First-principles data

Crystal, Space group, Method, Result
CaIrZnSn, "C2/m, no. 12", DFT-r2SCAN, ε2^inter(3 eV) 9.6; ε2^inter(5 eV) 6.2
La₄Ni₂Hg₃, "P2/m, no. 10", DFT-r2SCAN, ε2^inter(0.5 eV) 80; ε2^inter(0.75 eV) 55; ε2^inter(1 eV) 41; ε2^inter(1.25 eV) 28; ε2^inter(1.5 eV) 20; ε2^inter(2 eV) 17
Nb5Ga2Ge, I4/mcm, DFT-r2SCAN, ε2^inter(0.5 eV) 53; ε2^inter(0.75 eV) 39; ε2^inter(1 eV) 36; ε2^inter(1.25 eV) 35; ε2^inter(1.5 eV) 26; ε2^inter(2 eV) 21
Rh₂PdSb, "I4/mmm, no. 139", DFT-r2SCAN, ε2^inter(0.5 eV) 42; ε2^inter(0.75 eV) 35; ε2^inter(1 eV) 34; ε2^inter(1.25 eV) 36; ε2^inter(1.5 eV) 32; ε2^inter(2 eV) 20
Sc₆AsP₂Te₃, "C2/m, no. 12", DFT-r2SCAN, ε2^inter(0.5 eV) 3.4; ε2^inter(0.75 eV) 3.8; ε2^inter(1 eV) 2.3; ε2^inter(1.25 eV) 4.0; ε2^inter(1.5 eV) 7.9; ε2^inter(2 eV) 9.0
Ag₃InGa₃, "P6₃/mmc, no. 194", DFT-r2SCAN, ε2^inter(0.5 eV) 181; ε2^inter(0.75 eV) 87; ε2^inter(1 eV) 63; ε2^inter(1.25 eV) 40; ε2^inter(1.5 eV) 26; ε2^inter(2 eV) 15
La2Ir3PtAl4, P-4m2, DFT-r2SCAN, ε2^inter(0.5 eV) 53; ε2^inter(0.75 eV) 37; ε2^inter(1 eV) 32; ε2^inter(1.25 eV) 25; ε2^inter(1.5 eV) 24; ε2^inter(2 eV) 17
Y₆PtP₂Se₃, "C2/m, no. 12", DFT-r2SCAN, ε2^inter(0.5 eV) 48; ε2^inter(0.75 eV) 27; ε2^inter(1 eV) 16; ε2^inter(1.25 eV) 9.6; ε2^inter(1.5 eV) 5.9; ε2^inter(2 eV) 4.3